GeMn2 in P-3m1 / DFT-PBE / cell volume (6 atoms): 73.80 Å³
Ba2BiCl in R-3m / r2SCAN+rVV10 / cell volume (hexagonal axes): 473.7 Å³ / number of formula units Z: 3 / volume per atom: 39.47 Å³
Cd4OF6 in P42/nmc / DFT-r2SCAN / cell volume: 305.1 Å³ / number of atoms in the cell: 22
Ba2Bi2O5 in P21/c / DFT-PBEsol / cell volume (18 atoms): 331.3 Å³
BaO6Ta3 in R3m / DFT-PBEsol / cell volume (hexagonal axes): 365.7 Å³ / number of formula units Z: 3 / volume per atom: 12.19 Å³
AlAu2Ca2In3 in Cm / DFT-r2SCAN / cell volume: 362.4 Å³ / number of atoms in the cell: 16 / volume per atom: 22.65 Å³
AgCo2La2 in Cmmm / DFT-r2SCAN / cell volume (10 atoms): 227.2 Å³
chalcopyrite LiInTe2 in I-42d / DFT-PBEsol / cell volume (Z = 4): 518.5 Å³ / volume per atom: 32.40 Å³
InSSb in R-3m / r2SCAN+rVV10 / cell volume (hexagonal axes): 533.3 Å³ / number of formula units Z: 6 / volume per atom: 29.63 Å³
MgNi3O4 in Pm-3m / r2SCAN+U / cell volume (8 atoms): 73.28 Å³ / volume per atom: 9.160 Å³
NaCl-type STh / vdW-DF3-opt2 / cell volume (8 atoms): 184.5 Å³
ScAuO2 in P63/mmc / MACE-MPA-0 (machine-learned potential) / cell volume (8 atoms): 114.0 Å³
Cd6Zn2Se5Te3 in P3m1 / Stillinger-Weber (force field) / cell volume (16 atoms): 456.1 Å³
Cd2MgS2Se in I4mm / DFT-r2SCAN / cell volume: 245.5 Å³ / number of atoms in the cell: 12
MoS2Se2Te2W2 in P3m1 / DFT (LDA) / cell volume (Z = 1): 186.4 Å³ / volume per atom: 20.72 Å³
Mg2O5Zn3 in C2/m / PET-OMAD-S (machine-learned potential) / cell volume: 191.5 Å³ / number of formula units Z: 2 / volume per atom: 9.576 Å³